{"formula": "MnP (manganese monophosphide)", "sg": "Pnma", "xc": "PET-OMat-S (machine-learned potential)", "remark": "doubtful: it relaxed to a cell whose proportions differ from the given one's by over 8%", "unit cell volume [Å³]": 96.63, "number of formula units Z": 4}
{"formula": "Sc3NbO", "sg": "Pm-3m", "xc": "r2SCAN", "unit cell volume [Å³]": 86.85, "number of atoms in the cell": 5, "volume per atom [Å³]": 17.37}
{"formula": "AlBAs2", "sg": "R3m", "xc": "PBEsol", "unit cell volume (hexagonal axes, 24 atoms) [Å³]": 434.5}
{"formula": "YZrZn2", "sg": "P4/mmm", "xc": "r2SCAN", "unit cell volume (Z = 1) [Å³]": 81.20}
{"formula": "Mg3 P2 Pd1", "sg": "I-42d", "xc": "r2SCAN", "unit cell volume (24 atoms) [Å³]": 434.6, "volume per atom [Å³]": 18.11}
{"formula": "tetragonal SrHfO3", "sg": "I4/mcm", "xc": "SevenNet-l3i5 (machine-learned potential)", "unit cell volume [Å³]": 278.4, "number of atoms in the cell": 20}
{"formula": "Al4 C1", "sg": "R-3m", "xc": "PBE", "unit cell volume (hexagonal axes) [Å³]": 892.6, "number of atoms in the cell": 45}
{"formula": "rhombohedral BaTiO3", "sg": "R3m", "xc": "rigid-ion Morse (force field)", "remark": "doubtful", "unit cell volume (hexagonal axes, 15 atoms) [Å³]": 192.4, "volume per atom [Å³]": 12.82}
{"formula": "lacunar spinel Mo₄GaSe₈", "xc": "PET-OMat-S (machine-learned potential)", "unit cell volume (52 atoms) [Å³]": 1086, "volume per atom [Å³]": 20.88}
{"formula": "Ga3 N1 P2", "sg": "P3m1", "xc": "r2SCAN", "unit cell volume [Å³]": 103.3, "number of formula units Z": 1}
{"formula": "O4 Ti1 W1", "sg": "I-4m2", "xc": "PBEsol", "unit cell volume (Z = 2) [Å³]": 129.4}
{"formula": "Ag1 Na2 P1 S4", "sg": "Pmn2₁", "xc": "revTPSS", "unit cell volume [Å³]": 360.0, "number of formula units Z": 2}
{"formula": "Al3 Ga1 N2 P2", "sg": "P3m1", "xc": "PBEsol", "unit cell volume [Å³]": 122.1, "number of atoms in the cell": 8, "volume per atom [Å³]": 15.27}
{"formula": "Al1 Ga3 N1 P3", "sg": "Pm", "xc": "PBEsol", "unit cell volume (Z = 1) [Å³]": 139.5}
{"formula": "Ga3 P2 Se1", "sg": "Immm", "xc": "r2SCAN", "unit cell volume (12 atoms) [Å³]": 213.0}
{"formula": "Au4 Pd5 V1", "sg": "P4/mmm", "xc": "r2SCAN", "unit cell volume (10 atoms) [Å³]": 158.2}
{"formula": "Ag1 Ba3 N1", "sg": "P6₃/mmc", "xc": "PBEsol", "unit cell volume [Å³]": 324.7, "number of atoms in the cell": 10}
{"formula": "ordered Sn₀.₅Ge₀.₅S₂", "sg": "I-4", "xc": "PBEsol", "unit cell volume (12 atoms) [Å³]": 306.8}
{"formula": "F1 O2 Sb1", "sg": "I4/m", "xc": "r²SCAN+rVV10", "unit cell volume [Å³]": 451.8, "number of formula units Z": 8}
{"formula": "Hg3Sb2", "sg": "Pn-3m", "xc": "PBE", "unit cell volume [Å³]": 323.0, "number of formula units Z": 2}
{"formula": "Lu2S2BrI", "sg": "Pmm2", "xc": "rVV10", "unit cell volume (6 atoms) [Å³]": 181.0}
{"formula": "Ge2 Pt2 S1 Te1", "sg": "P2₁", "xc": "r2SCAN", "unit cell volume (12 atoms) [Å³]": 229.1}
{"formula": "ordered Mg₀.₅Zn₀.₅O", "sg": "R-3m", "xc": "r2SCAN", "unit cell volume (hexagonal axes) [Å³]": 114.1, "number of atoms in the cell": 12}
{"formula": "Cl4 I1 N1 Nd2 Sm2", "sg": "C2/m", "xc": "r²SCAN+rVV10", "unit cell volume (Z = 2) [Å³]": 526.0, "volume per atom [Å³]": 26.30}